{"compound": "SrMnGe3", "space_group": "P6_3/mmc", "method": "DFT (r2SCAN)", "net moment [μB/atom]": 0.53}
{"compound": "CoCrF6", "space_group": "P-1", "method": "r²SCAN+U", "elastic constant (C11) [GPa]": 86.2, "elastic constant (C12) [GPa]": -8.2, "elastic constant (C13) [GPa]": 38.5, "elastic constant (C22) [GPa]": 85.3, "elastic constant (C23) [GPa]": 42.0, "elastic constant (C33) [GPa]": 134}
{"compound": "Hf2Mo2N", "space_group": "P4/mmm", "method": "DFT (r2SCAN)", "density [g/cm³]": 12.12, "energy above competing phases [meV/atom]": 74, "cohesive energy [eV/atom]": 6.55, "states at Fermi level [per eV per atom]": 0.40}
{"compound": "Hg2CdS3", "space_group": "Cc", "method": "r²SCAN+rVV10", "energy above hull [meV/atom]": 32, "cohesive energy [eV/atom]": 2.40, "density [g/cm³]": 6.64, "formation energy with spin-orbit coupling [eV/atom]": -0.398}
{"compound": "I4/mcm SrS2(001) with an I4/mmm Ca4As2O(001) overlayer", "method": "r²SCAN+rVV10 with HSE06 band edges", "valence offset (film less substrate) [eV]": 1.12, "conduction offset (film less substrate) [eV]": 0.61}
{"compound": "Cd4OS3", "space_group": "Pmn2_1", "system": "Cu_Cd defect", "method": "r²SCAN, against HSE06's band edges", "defect's donor level, below the conduction-band bottom [eV]": 1.25, "defect's acceptor level, above the valence-band top [eV]": 1.43, "defect's deepest level, from the nearer band edge [eV]": 0.52}
{"compound": "YPdAg2", "space_group": "Cmcm", "method": "DFT (r2SCAN)", "field gradient Vzz (Ag) [×10²¹ V/m²]": 2.14, "field gradient's asymmetry (Ag)": 0.85}
{"compound": "La3Pd6Al2", "space_group": "Im-3m", "method": "DFT (r2SCAN)", "energy of formation [eV/atom]": -0.86}
{"compound": "Fe7Ga", "space_group": "Fm-3m", "method": "DFT-PBEsol", "remark": "doubtful: the cell isn't fully relaxed", "density of states within about 0.2 eV of the Fermi level [states/eV per atom]": 1.431, "spin polarisation near the Fermi level [%]": 14.74, "shear modulus (Hill average) [GPa]": 65.95, "Young's modulus (Hill average) [GPa]": 155.5, "elastic constant C11 [GPa]": 121.5, "elastic constant C12 [GPa]": 60.22}
{"compound": "CsMg4SbAs2", "space_group": "P4/mmm", "method": "DFT-PBEsol", "lowest optical phonon at the zone centre (negative if imaginary) [cm⁻¹]": 35.54}
{"compound": "CaNiUS3", "space_group": "Cmcm", "method": "DFT (r2SCAN)", "mean electron mass [m_e]": 4.90}
{"compound": "Ti3AlO", "space_group": "Cmcm", "system": "(010) surface", "method": "DFT (r2SCAN)", "surface energy [J/m2]": 2.04}